First-principles data

At the r2SCAN+rVV10 level, Tl3CePm2S6 [C2/m] shows an effective mass of electrons of 6.00 m0. According to DFT (PBEsol), AuAlSn [Pmmn] (2 + 2 superlattice) has a V/N of 21.5 Å3/atom. According to r2SCAN+rVV10, a Vac_S⁰ center in VSbS₄ [No. 12] (4i site at (0.38, 0, 0.73), S-rich conditions) has an unrelaxed E_form of 2.61 eV and a Δμ_tot of 0.0 μB. At the r2SCAN+U level, MgNiGe₂O₆ [No. 146] shows a formation energy of -2.05 eV atom⁻¹. According to r2SCAN + spin-orbit coupling, Ba₂BiInSe₅ [No. 36] has an intrinsic S_aa(900 K) of -479 μV K⁻¹, an intrinsic Seebeck coefficient along the b axis at 900 K of -264 μV K⁻¹ and a S_c (undoped, 900 K) of 385 μV K⁻¹. At the r2SCAN+U+rVV10 shifted to the HSE06 gap level, RbPbVCl₆ [No. 149] shows a long-wavelength index of refraction of 1.79, a high-frequency relative permittivity of 3.20, a 589 nm refractive index of 1.85, a double refraction at long wavelengths of 0.088, a 589 nm birefringence of 0.130 and a direct optical absorption onset E_onset at 1 μm⁻¹ of 2.54 eV. At the hybrid DFT (HSE06) level, a C_N center in Sr₂TaN₃ [No. 36] (Wyckoff site 4a, x = 0, y = 0.39, z = 0.13) shows a (0/−) thermodynamic transition level above the valence band edge of 1.41 eV and a (0/−) thermodynamic transition level below the conduction band edge of 1.87 eV. At the DFT (PBEsol) level, the (0001) surface of hexagonal C40 TiSi₂ (d_slab = 6.5 Å) shows an electronic DOS in a window of about ±0.2 eV centered on the Fermi energy of 0.823 states/eV per atom. At the DD-RSH-CAM level, a Li_Sr center in SrSn(PO₄)₂ [No. 15] (remark: further charges may be stable) shows a (0/−) thermodynamic transition level above the valence band edge of 2.59 eV and a (0/−) thermodynamic transition level below the conduction band edge of 5.79 eV. At the r2SCAN+rVV10 level, non-crystalline Ge₀.₁₉Sb₀.₄₉S₀.₃₂ (remark: a learned potential made the glass) shows a harmonic heat capacity at 100 K of 0.202 J/g·K, a harmonic heat capacity at 150 K of 0.241 J/g·K, a harmonic heat capacity at 200 K of 0.262 J/g·K, a harmonic heat capacity at 250 K of 0.273 J/g·K, a harmonic heat capacity at 300 K of 0.280 J/g·K and a harmonic heat capacity at 400 K of 0.287 J/g·K. According to DFT (PBEsol), LaYO2F2 [P4mm] has a V/N of 14.4 Å3/atom. At the DFT (r2SCAN) level, AgSnO(PO₄) [No. 15] (T = 300 K) shows a phononic part of the thermal conductivity of 2.4 W/m-K, a κ_lat without phonon-isotope scattering of 2.4 W/m-K, a polycrystalline lattice thermal conductivity (100 nm grain size) of 2.1 W/m-K, a thermal diffusivity of the lattice of 1.0 mm²/s, a constant-volume volumetric heat capacity ρc_v of 2.36 MJ/(m³ K) and a heat-capacity-weighted anharmonic phonon linewidth as a percentage of frequency of 3.4. According to DFT-LDA, InGaTe2 [I4/mcm] (-1.5% uniaxial strain along [100]) has a ΔE vs. the undeformed cell of 0.816 meV per atom and a longitudinal stress in uniaxial tension (+) or compression (−) of -0.626 GPa. According to DFT (PBEsol), MgCd₂Te₃ [No. 6] has a V/N of 33.9 Å3/atom. According to r2SCAN+rVV10, CsPrS₂ [No. 194] has a mean Cs Bader volume of 36.8 Å3, a mean Pr Bader volume of 20.2 Å3 and a mean S Bader volume of 34.1 Å3. According to hybrid DFT (HSE06), KIrGe [No. 129] has a calculated E_g^SOC of 0.00 eV.